DFT results

DFT-r2SCAN run on HfSc2Zn3 (P4/mmm) finished: absorptive part of the interband relative permittivity at 0.5 eV = 35, absorptive part of the interband relative permittivity at 0.75 eV = 14, absorptive part of the interband relative permittivity at 1 eV = 15, absorptive part of the interband relative permittivity at 1.25 eV = 20, absorptive part of the interband relative permittivity at 1.5 eV = 25, absorptive part of the interband relative permittivity at 2 eV = 21
DFT-r2SCAN run on EuNaPd4 (F-43m), recoil-free γ-ray resonance absorption by europium-151 finished: isomeric shift of Eu referred to EuF3 = -6.3 mm/s, electric quadrupole interaction parameter eQV_zz for europium = 0.00 mm/s
r²SCAN+rVV10 run on Ba2ZnSb2 (Cmc21) finished: Pugh's ratio B/G = 1.88, longitudinal sound velocity vL = 3.31 km/s, shear wave velocity = 1.85 km/s, mean acoustic wave velocity = 2.06 km/s, θD = 185 K, glass limit of κ_lat = 0.36 W/m·K
DFT-r2SCAN run on spinel cadmium indium oxide, -2.4% biaxial strain in the (111) plane finished: frequency of the lowest Γ-point optical mode (negative values denote imaginary frequencies) = 73.85 cm^-1
DFT (LDA) run on B2HfIn3Ir12 (P-4m2), compare: mixture finished: V0 (LDA) = 14.13 Å3/atom, LDA-calculated formation enthalpy ΔHf at 0 K = -0.291 eV/atom
r²SCAN+rVV10 run on Pb0.375Cd0.625S (P63/mmc), random substitutional alloy (remark: The cell didn't keep the structure that is given, since the atoms of one kind of site moved 0.66 Å together, its atoms lie 0.49 Å (rms) from their sites and it was strained by 34%, so its values are those of a distorted form) finished: mean atomic volume = 22.3 Å3/atom
DFT-r2SCAN run on Br2CaH4Se2 (C2/m) finished: formation energy from the elements = -0.76 eV/atom
r²SCAN+U run on wilhelmkleinite (As2Fe2H2O10Zn) finished: maximum on-site magnetic moment = 3.96 μ_B, magnetization = 0.00 T, energy of the lowest non-ferromagnetic order relative to the ferromagnetic state = -44 meV per magnetic atom
BEEF-vdW run on nickel thioindate (C2/m) finished: formation energy from the elements = -0.47 eV/atom
DFT-HSE06 run on Cl4CrTl2 (I4/mmm) finished: size of the largest magnetic moment inside any chromium atomic sphere = 3.47 μ_B
DFT-r2SCAN run on MoN4Nb3 (P-6m2) finished: bulk modulus B0 = 342 GPa
r²SCAN+rVV10 run on TlPuCl5 (C2/c) finished: mean atomic volume = 29.3 Å3/atom
PET-MAD-S 1.6 (machine-learned potential) run on LaCuO2 (P63/mmc) finished: polycrystalline shear modulus in the Voigt-Reuss-Hill approximation = 26.90 GPa, aggregate Young's modulus Y (VRH) = 74.30 GPa, single-crystal elastic constant C11 = 155.8 GPa, single-crystal elastic constant C12 = 67.04 GPa, single-crystal elastic constant C13 = 77.41 GPa, single-crystal elastic constant C33 = 187.0 GPa
PBEsol+D3(BJ) run on CsRb2KH4 (P4/mmm) finished: frequency of the lowest Γ-point optical mode (negative values denote imaginary frequencies) = 35.89 cm^-1
DFT-r2SCAN run on CaHfNi4Si4 (P4/mmm) finished: bulk modulus B0 = 144 GPa
DFT-HSE06 run on F7Rb2W (C2/c) finished: size of the largest magnetic moment inside any tungsten atomic sphere = 0.46 μ_B
DFT-PBEsol run on FeTaF6 (Fm-3m) finished: frequency of the lowest Γ-point optical mode (negative values denote imaginary frequencies) = 39.48 cm^-1
DFT-r2SCAN run on LaOTi (P4/nmm) finished: DOS near EF (about ±0.2 eV) = 0.728 states/eV per atom, near-EF spin polarization = -32.20 %, maximum atom-resolved spin moment = 0.643 μ_B
DFT-r2SCAN run on Sr2CuAg4Al5 (Amm2) finished: Sr-4d N(EF) per eV per Sr atom = 0.49, Cu-3d N(EF) per eV per Cu atom = 0.071, Ag-4d N(EF) per eV per Ag atom = 0.040, Al-3p N(EF) per eV per Al atom = 0.30
DFT-r2SCAN run on titanium oxide sulfate (C2/c), v_S^{0}, S-rich finished: unrelaxed E_form = 14.46 eV, Δμ_tot = 2 μ_B
HSE06 + spin-orbit coupling run on AgInMgSe3 (Cm) finished: thermoelectric power of the undoped crystal at 900 K = -422 μV/K
DFT-r2SCAN run on In5Pt2Y (Immm) finished: mean atomic volume = 22.2 Å3/atom
DFT-r2SCAN run on Rh7Zr (Fm-3m) finished: nearest-neighbour spacing d(Rh–Rh) = 2.73 Å, Zr–Rh nearest-neighbor distance = 2.73 Å
DFT-r2SCAN run on Cu2Al6O5(BO3)4 (Cm), at 600 K finished: median MFP of heat-carrying phonons = 1.8 nm, median speed of heat-carrying phonons = 3.7 km/s, median lifetime of the phonons responsible for heat conduction = 0.70 ps
DFT-HSE06 run on Bi4Cd5Sr (P-3m1) (remark: doubtful: it includes the strain energy of another functional's geometry) finished: formation energy from the elements = -0.21 eV/atom
DFT-r2SCAN run on CMgSnY2 (P4/mmm) finished: resistivity–mean free path product along the worst axis = 86.7 ×10⁻¹⁶ Ω m²
r²SCAN + spin-orbit coupling run on CoCuS4Zr (Imma), holes (remark: The undoped crystal's own electrons and holes change the coefficient by 10 μV/K or more up to 10¹⁸ per cm³ at 300 K, up to 10²⁰ at 600 K and up to 10²⁰ at 900 K, and the second set's often at heavier doping and lower temperature too. Those values, of which some even have their sign reversed, hang on the gap, and on giving electrons and holes the same relaxation time. r2SCAN usually makes a gap too narrow) finished: maximum PF/τ at 300 K = 15 ×10¹⁰ W/(m K² s), maximum PF/τ at 600 K = 33 ×10¹⁰ W/(m K² s), maximum PF/τ at 900 K = 43 ×10¹⁰ W/(m K² s)
DFT-r2SCAN run on FePt2 (Cmcm) finished: unscreened Drude plasma frequency ħω_p = 4.86 eV, smallest eigenvalue of the unscreened plasma frequency tensor = 4.59 eV, plasmonic quality factor −ε1/ε2 at 633 nm = 0.15, solar absorptance of an opaque sample = 34 %, fraction of daylight transmitted by a 10-nm-thick film = 14 %, hyperbolic bandwidth = 0.00 eV
r²SCAN + spin-orbit coupling run on C24H12B2N4S4 (P-1) finished: spin-splitting energy ΔE (VB) = 0.00 meV, linear-in-k valence-band spin-splitting parameter = 0.00 eV Å, spin splitting ΔCB = 0.00 meV, spin-splitting coefficient αCB = 0.00 eV Å
DFT-r2SCAN run on NbNi2Ti (P4/mmm) finished: Ti–Ni nearest-neighbor distance = 2.49 Å, Nb–Ni nearest-neighbor distance = 2.76 Å
r²SCAN+D3(BJ) run on BrCl2OV (C2/m) (remark: doubtful) finished: reciprocal of the direction-averaged inverse hole effective mass = 1.309 mₑ
DFT-r2SCAN run on Na as an interstitial at the interface of Si0.5Ge0.5 on Ge(001), 1.55×10¹⁴ per cm² (remark: the alloy is an ordered stand-in) finished: ΔE_seg (bulk Ge → interface) = -0.06 eV, interfacial segregation energy relative to bulk Si0.5Ge0.5 = -0.03 eV, solute partitioning energy from germanium into Si0.5Ge0.5 = -0.04 eV